Computed values

Formula; Symmetry; Functional; Result
Al8Ni3Co; No. 221; r2SCAN; "unit cell volume 178.8 Å³; number of atoms in the cell 12"
In2O3; C2/m; PBE; unit cell volume (20 atoms) 275.6 Å³